Compound; Symmetry; Theory; 5d-projected electron count per Au site in the occupied bands; Normalized first moment of the occupied Au 5d projected density of states about the VBM [eV]; 4s-projected electron count per Ga site in the occupied bands; Normalized first moment of the occupied Ga 4s projected density of states about the VBM [eV]; 4p-projected electron count per Ga site in the occupied bands; 4p-projected electron count per Se site in the occupied bands
GaAuSe2; Cc, No. 9; r2SCAN+rVV10; 9.6; -3.36; 1.1; -7.52; 1.8; 4.4